chromium diboride in P6_3/mmc; r2SCAN; volume-normalized absorption cross section of a small nanosphere in water (400–700 nm): 9.6 μm²/μm³; volume-normalized absorption cross section of a small nanosphere in water (700–1350 nm): 5.6 μm²/μm³
DyCu4In in F-43m; r2SCAN; volume-normalized absorption cross section of a small nanosphere in water (400–700 nm): 12 μm²/μm³; volume-normalized absorption cross section of a small nanosphere in water (700–1350 nm): 1.5 μm²/μm³